We ran r2SCAN on KSn in I4<sub>1</sub>/acd and found that its energy separation between the two highest valence bands is 0.24 eV.